DFT results

When BaAuIn2Sn in Imm2 is calculated with DFT (r2SCAN), the formation energy relative to the convex hull is 30 meV per atom, the atomization energy per atom is 3.30 eV per atom, the DOS(EF) is 0.41 per eV per atom, the band-structure Sommerfeld coefficient γ_band is 4.80 mJ/(mol K²), the volumetric mass density is 8.07 g cm⁻³ and the formation energy per atom including spin-orbit coupling is -0.609 eV per atom.
When Hf₂MoZn₂ in Cmmm is calculated with DFT (r2SCAN), the formation energy relative to the convex hull is 100 meV per atom, the atomization energy per atom is 4.39 eV per atom, the DOS(EF) is 0.73 per eV per atom, the band-structure Sommerfeld coefficient γ_band is 8.65 mJ/(mol K²), the volumetric mass density is 10.95 g cm⁻³ and the formation energy per atom including spin-orbit coupling is -0.137 eV per atom.
When Sc6As5P in C2/m is calculated with DFT (r2SCAN), the formation energy relative to the convex hull is 3 meV per atom, the atomization energy per atom is 5.10 eV per atom, the DOS(EF) is 0.11 per eV per atom, the band-structure Sommerfeld coefficient γ_band is 3.0 mJ/(mol K²) and the volumetric mass density is 4.62 g cm⁻³.
When Ca₂PdAu₃Ga₄ in P4̄m2 is calculated with DFT (r2SCAN), the formation energy relative to the convex hull is 13 meV per atom, the atomization energy per atom is 3.64 eV per atom, the DOS(EF) is 0.40 per eV per atom, the band-structure Sommerfeld coefficient γ_band is 9.4 mJ/(mol K²), the volumetric mass density is 8.86 g cm⁻³ and the formation energy per atom including spin-orbit coupling is -0.671 eV per atom.
When Pd₂CuGa in P4/mmm is calculated with DFT (r2SCAN), the formation energy relative to the convex hull is 17 meV per atom, the atomization energy per atom is 4.21 eV per atom, the DOS(EF) is 0.18 per eV per atom, the band-structure Sommerfeld coefficient γ_band is 1.72 mJ/(mol K²) and the volumetric mass density is 10.45 g cm⁻³.
We ran DFT (r2SCAN) on Y₂AgZn₄Ga₃ in P4̄m2 and found that its formation energy relative to the convex hull is 33 meV per atom, its atomization energy per atom is 3.00 eV per atom, its DOS(EF) is 0.30 per eV per atom, its band-structure Sommerfeld coefficient γ_band is 7.1 mJ/(mol K²) and its volumetric mass density is 6.88 g cm⁻³.
We ran DFT (r2SCAN) on Sc11Ir4Sn9 in Cmmm and found that its formation energy relative to the convex hull is 42 meV per atom, its atomization energy per atom is 5.02 eV per atom, its DOS(EF) is 0.45 per eV per atom, its band-structure Sommerfeld coefficient γ_band is 25.7 mJ/(mol K²), its volumetric mass density is 7.76 g cm⁻³ and its formation energy per atom including spin-orbit coupling is -0.760 eV per atom.
When Co₆ZnAl₅ in Cmmm is calculated with DFT (r2SCAN), the formation energy relative to the convex hull is 28 meV per atom, the atomization energy per atom is 4.41 eV per atom, the DOS(EF) is 0.20 per eV per atom, the band-structure Sommerfeld coefficient γ_band is 5.5 mJ/(mol K²) and the volumetric mass density is 6.80 g cm⁻³.